Task: estimate the HSE06+D3 result for Mo3Po2S4 in No. 63.
Answer: net magnetic moment 0.00 μB per atom

Task: estimate the OFR2 result for Co3PtN in No. 221.
Answer: net magnetic moment 1.01 μB per atom

Q: What does r²SCAN give for Ti2ZnO in No. 63 (remark: the magnetic order is undecided)?
A: The net magnetic moment is 0.00 μB per atom.

Task: estimate the r²SCAN+U result for BaCdO2 in No. 115.
Answer: net magnetic moment 0.00 μB per atom

Task: estimate the r²SCAN result for Cr2Rh3Zn(101) surface in No. 123 (11.3 Å film).
Answer: net magnetic moment 1.04 μB per atom

Task: estimate the r²SCAN result for ScV6Ga6 in No. 71.
Answer: net magnetic moment 0.10 μB per atom

Task: estimate the r²SCAN result for CaNpP2 in R-3m.
Answer: net magnetic moment 0.00 μB per atom

Q: What does r²SCAN give for Ti2TaRe3 in No. 123?
A: The net magnetic moment is 0.00 μB per atom.